Computed values

When Ti$_{4}$Pt$_{2}$Cu$_{3}$ (P$\bar{3}$m1, #164) is calculated with r²SCAN, the ρλ product along the least favorable axis is 26.9 ×10⁻¹⁶ Ω m². When UB$_{2}$C (Pmma, #51) is calculated with r²SCAN, the ρλ product along the least favorable axis is 41.4 ×10⁻¹⁶ Ω m². When La$_{2}$TiAu$_{3}$Ge$_{4}$ (P$\bar{4}$m2, #115) is calculated with r²SCAN, the ρλ product along the least favorable axis is 133 ×10⁻¹⁶ Ω m² and the current spin polarization is -3 %. When Mg$_{3}$Pt$_{4}$Ga$_{4}$ (Immm, #71) is calculated with r²SCAN, the ρλ product along the least favorable axis is 16.5 ×10⁻¹⁶ Ω m². When Ba$_{2}$SrInO (P4/mmm, #123) is calculated with r2SCAN+rVV10, the ρλ product along the least favorable axis is 54.7 ×10⁻¹⁶ Ω m². When BaAu3Sn4 (P4/mmm) is calculated with r²SCAN, the ρλ product along the least favorable axis is 57.0 ×10⁻¹⁶ Ω m². When Y$_{3}$GaS (Cmcm, #63) is calculated with r2SCAN+rVV10, the ρλ product along the least favorable axis is 52.3 ×10⁻¹⁶ Ω m² and the current spin polarization is 18 %. We ran r²SCAN on SrCu$_{2}$GeSi (I4mm, #107) and found that its ρλ product along the least favorable axis is 14.3 ×10⁻¹⁶ Ω m².